DFT results

Calculations on ScIr<sub>3</sub> (I4/mmm) with DFT-r2SCAN yield a colour CIELAB (L*) of 82, a colour CIELAB (a*) of 1, a colour CIELAB (b*) of 3 and a colour CIELAB (C*) of 4.